Simulation summary

NiAs-type PtSb in P63/mmc | r2SCAN | heat capacity at 50 K and constant volume: 25.6 J/(mol K) | heat capacity at 100 K and constant volume: 40.6 J/(mol K) | heat capacity at 200 K and constant volume: 47.2 J/(mol K) | heat capacity at 298 K and constant volume: 48.6 J/(mol K) | heat capacity at 600 K and constant volume: 49.6 J/(mol K) | heat capacity at 1000 K and constant volume: 49.8 J/(mol K)
MgSiO3 in No. 61 | r2SCAN | vibrational contribution to the entropy at 50 K: 1.5 J/(mol K) | vibrational contribution to the entropy at 100 K: 10.0 J/(mol K) | vibrational contribution to the entropy at 200 K: 37.5 J/(mol K) | vibrational contribution to the entropy at 298 K: 65.5 J/(mol K) | vibrational contribution to the entropy at 600 K: 132.0 J/(mol K) | vibrational contribution to the entropy at 1000 K: 190.5 J/(mol K) [measured: standard entropy = 66.3 J/(mol K) (enstatite, 298.15 K)]
Hf3N4 in No. 166 | r²SCAN, harmonic | upper edge divided by lower edge of the lowest-frequency gap in the r2SCAN phonon spectrum (set to 1 without a gap): 1.02 | zero-point energy (r2SCAN): 67.4 meV/atom | vibrational entropy S_vib at 298 K (r2SCAN): 153.3 J/(mol K)
Tl2U3OsO12 in No. 8 | r2SCAN | E_above_hull: 52 meV/atom | cohesive energy of the solid: 5.97 eV/atom | DOS at the Fermi level: 0.52 per eV per atom | band value of the electronic specific heat coefficient: 22.1 mJ/(mol K²) | volumetric mass density: 7.59 g/cm³ | formation energy per atom including spin-orbit coupling: -2.505 eV/atom